First-principles data

formula & symmetry & method & states at the Fermi level per eV per atom of its element (Pt 5d) & states at the Fermi level per eV per atom of its element (Cu 3d) & states at the Fermi level per eV per atom of its element (Au 5d) \\
\hline
intermetallic Pt9Cu2Au & P4/mmm & DFT (r2SCAN) & 0.83 & 0.24 & 0.19 \\